First-principles data

Compound	Symmetry	Functional	Occupation n_5d per Hf atom	Occupied Hf 5d band centre relative to E_F [eV]	Occupation n_5s per In atom	Occupied In 5s band centre relative to E_F [eV]	Occupation n_5p per In atom	Occupied In 5p band centre relative to E_F [eV]
MgHf6In	P4/mmm, tetragonal	r2SCAN meta-GGA	3.1	-1.48	1.1	-6.50	2.5	-2.67